DFT results

r2SCAN run on Ba1 Ca2 O4 Zn1 (No. 63) finished: C11 = 201 GPa, C12 = 66.3 GPa, C13 = 55.6 GPa, C22 = 204 GPa, C23 = 55.8 GPa, C33 = 179 GPa
r2SCAN run on C1 P1 Sc4 Se2 (No. 10) finished: C44 = 81.2 GPa, C55 = 72.5 GPa, C66 = 79.3 GPa, C15 = -8.5 GPa, C25 = 14.9 GPa, C35 = -0.4 GPa
r2SCAN run on C1 Nb10 Si6 (No. 162) finished: C11 = 405 GPa, C12 = 138 GPa, C13 = 113 GPa, C33 = 375 GPa, C44 = 117 GPa, C15 = 12.3 GPa
r2SCAN+rVV10 run on C₄H₁₄F₄N₂O₂V (No. 2) finished: C24 = 3.5 GPa, C25 = 6.7 GPa, C26 = 11.2 GPa, C34 = -0.2 GPa, C35 = 12.1 GPa, C36 = -0.4 GPa